crystal & space group & system & method & isotopically pure lattice thermal conductivity [W/(m K)] & isochoric heat capacity [MJ/(m³ K)] & heat capacity weighted anharmonic linewidth percent of frequency & cubic forces at classical thermal displacements percent of harmonic \\
\hline
cubic Cu$_{7}$LaO$_{12}$ & Im$\bar{3}$ & at 300 K & r2SCAN & 19 & 3.27 & 0.88 & 14 \\